First-principles data

Formula & Symmetry & Method & Conventional cell volume [Å³] & Number of formula units Z \\
\hline
Ag$_2$HfS$_2$Te & C2/m & HSE & 619.8 & 4 \\